NaSn2As2 (R-3m) was studied in r²SCAN+rVV10, where its N(EF) with SOC equals 0.31 per eV per atom.

Within r²SCAN, AgAu4Zn2 (I4/mmm) is found to have a N(EF) with SOC of 0.30 per eV per atom.

Hf2CoNi (Amm2) was studied in r²SCAN, where its N(EF) with SOC equals 0.61 per eV per atom and its SOC-corrected cohesive energy equals 5.71 eV atom⁻¹.

Y2RhIr3P4 (P-4m2) was studied in r²SCAN, where its N(EF) with SOC equals 0.43 per eV per atom and its SOC-corrected cohesive energy equals 5.74 eV atom⁻¹.

TiTa2Al2 (P4/mbm) was studied in r²SCAN, where its N(EF) with SOC equals 0.56 per eV per atom and its SOC-corrected cohesive energy equals 5.62 eV atom⁻¹.

Ni12GaSb3 (P4/mmm) was studied in r²SCAN, where its N(EF) with SOC equals 0.54 per eV per atom.

Ag2SnSbTe4 (P2/m) was studied in r²SCAN+rVV10, where its N(EF) with SOC equals 0.23 per eV per atom.

Within r²SCAN, MgNi15Sn4 (P4/mmm) is found to have a N(EF) with SOC of 0.59 per eV per atom.

Within r²SCAN, V2WMoC3 (Cm) is found to have a N(EF) with SOC of 0.51 per eV per atom.

Within r²SCAN, ScRhAu2 (I4/mmm) is found to have a N(EF) with SOC of 0.27 per eV per atom.

Within r²SCAN, VMnIr6 (P4/mmm) is found to have a N(EF) with SOC of 0.76 per eV per atom and a SOC-corrected cohesive energy of 6.17 eV atom⁻¹.

Zr3TaN2 (Cmcm) was studied in r²SCAN, where its N(EF) with SOC equals 0.37 per eV per atom and its SOC-corrected cohesive energy equals 6.90 eV atom⁻¹.

Within r²SCAN, Hf5PdZn4 (P4/mmm) is found to have a N(EF) with SOC of 0.45 per eV per atom.

Ca4GaSb (P4/mmm) was studied in r²SCAN, where its N(EF) with SOC equals 0.13 per eV per atom.

HfZrPdAg (P4mm) was studied in r²SCAN, where its N(EF) with SOC equals 0.48 per eV per atom.

NiHg4 (Im-3m) was studied in r²SCAN, where its N(EF) with SOC equals 0.25 per eV per atom.